Computed values

formula, space group, theory, result
CaLa2Y, R3m, DFT-r2SCAN, E_hull 29 meV/atom; atomization energy per atom 3.49 eV per atom; density of states at the Fermi level 1.03 per eV per atom; γ_band 9.68 mJ/(mol K²); crystallographic density D_x 4.39 g/cm^3
TiWB, "Cmcm, orthorhombic", DFT-r2SCAN, E_hull 7 meV/atom; atomization energy per atom 6.89 eV per atom; density of states at the Fermi level 0.45 per eV per atom; γ_band 3.18 mJ/(mol K²); crystallographic density D_x 10.95 g/cm^3; DFT+SOC formation energy -0.600 eV per atom
SrZn2Sn2, "P2_1/m, monoclinic", DFT-r2SCAN, E_hull 0.0 meV/atom; atomization energy per atom 2.65 eV per atom; density of states at the Fermi level 0.18 per eV per atom; γ_band 2.10 mJ/(mol K²); crystallographic density D_x 6.23 g/cm^3; DFT+SOC formation energy -0.401 eV per atom
PdZn15, P-6m2, DFT-r2SCAN, E_hull 1 meV/atom; atomization energy per atom 1.74 eV per atom; density of states at the Fermi level 0.15 per eV per atom; γ_band 5.8 mJ/(mol K²); crystallographic density D_x 8.08 g/cm^3
TiMnRhPt, "F-43m, cubic", DFT-r2SCAN, E_hull 57 meV/atom; atomization energy per atom 5.52 eV per atom; density of states at the Fermi level 0.71 per eV per atom; γ_band 6.68 mJ/(mol K²); crystallographic density D_x 11.19 g/cm^3; DFT+SOC formation energy -0.757 eV per atom
ScAg8Zn4, "I4/mmm, tetragonal", DFT-r2SCAN, E_hull 34 meV/atom; atomization energy per atom 2.61 eV per atom; density of states at the Fermi level 0.40 per eV per atom; γ_band 12.3 mJ/(mol K²); crystallographic density D_x 8.87 g/cm^3
AgSn2Bi, "R-3m, rhombohedral", r2SCAN+rVV10, E_hull 157 meV/atom; atomization energy per atom 3.01 eV per atom; density of states at the Fermi level 0.47 per eV per atom; γ_band 4.40 mJ/(mol K²); crystallographic density D_x 8.87 g/cm^3; DFT+SOC formation energy 0.163 eV per atom
TlZnF6, "R-3, rhombohedral", DFT-r2SCAN, E_hull 79 meV/atom; atomization energy per atom 3.01 eV per atom; density of states at the Fermi level 0.35 per eV per atom; γ_band 6.56 mJ/(mol K²); crystallographic density D_x 5.79 g/cm^3; DFT+SOC formation energy -1.887 eV per atom
LaCuGa5, "P4/mmm, tetragonal", DFT-r2SCAN, E_hull 160 meV/atom; atomization energy per atom 3.46 eV per atom; density of states at the Fermi level 0.38 per eV per atom; γ_band 6.30 mJ/(mol K²); crystallographic density D_x 6.74 g/cm^3
Pu2Br3F, "C2/m, monoclinic", r2SCAN+rVV10, E_hull 72 meV/atom; atomization energy per atom 4.36 eV per atom; density of states at the Fermi level 0.64 per eV per atom; γ_band 9.00 mJ/(mol K²); crystallographic density D_x 7.08 g/cm^3; DFT+SOC formation energy -2.155 eV per atom
La3RhGa2, "Pnma, orthorhombic", DFT-r2SCAN, E_hull 33 meV/atom; atomization energy per atom 4.52 eV per atom; density of states at the Fermi level 0.79 per eV per atom; γ_band 11.16 mJ/(mol K²); crystallographic density D_x 6.67 g/cm^3
Ni2RhPd, "I4/mmm, tetragonal", DFT-r2SCAN, E_hull 56 meV/atom; atomization energy per atom 4.66 eV per atom; density of states at the Fermi level 1.06 per eV per atom; γ_band 9.96 mJ/(mol K²); crystallographic density D_x 10.72 g/cm^3